First-principles data

| Crystal | Symmetry | Theory | Remark | Formation energy per atom [eV atom⁻¹] | observed |
|---|---|---|---|---|---|
| Zn₉Se₈Cl₂ | P4̄m2, #115 | r2SCAN+rVV10 | - | -0.91 | - |
| CsAg₂IBr₂ | P2₁/m, #11 | r2SCAN+rVV10 | - | -0.93 | - |
| SrPt₂In₂ | P2₁/m, #11 | optB88-vdW | doubtful: it includes the strain energy of another functional's geometry | -0.70 | - |
| Ca2NF | Fd-3m | DFT-r2SCAN | - | -2.26 | - |
| SrSnN2 | I-42d | DFT-r2SCAN | - | -0.49 | - |
| CaSc₄B₄ON₂ | P3̄m1, #164 | DFT-r2SCAN | - | -1.61 | - |
| Hg₃S₂Se | Cc, #9 | DFT-r2SCAN | doubtful: two programs disagree under PBEsol | -0.21 | - |
| Hf8NiCu3 | P4/mmm | DFT-r2SCAN | - | -0.19 | - |
| Hf₃Nb₃Sn₂ | R3̄, #148 | DFT-r2SCAN | - | -0.24 | - |
| MnSn₂ | I4/mcm, #140 | PET-OMat-S (machine-learned potential) | - | -0.04 | formation enthalpy -27.4 kJ/mol (tetragonal, 298 K) |
| YZr₂Fe | Immm, #71 | DFT-r2SCAN | - | 0.09 | - |
| Ta₄ZnPbC₂ | P6̄m2, #187 | vdW-DF | doubtful: it includes the strain energy of another functional's geometry | -0.25 | - |